1T-TiTe2 [P-3m1] was studied in r²SCAN+rVV10, where its elastic stiffness constant C11 equals 84.8 GPa, its elastic stiffness constant C12 equals 20.9 GPa, its elastic stiffness constant C13 equals 16.0 GPa, its elastic stiffness constant C33 equals 32.7 GPa, its elastic stiffness constant C44 equals 15.7 GPa and its elastic stiffness constant C14 equals -5.6 GPa.
Ru5Si3 [P63/mcm, #193] was studied in r2SCAN, where its elastic stiffness constant C11 equals 468 GPa, its elastic stiffness constant C12 equals 185 GPa, its elastic stiffness constant C13 equals 150 GPa, its elastic stiffness constant C33 equals 398 GPa and its elastic stiffness constant C44 equals 83.0 GPa.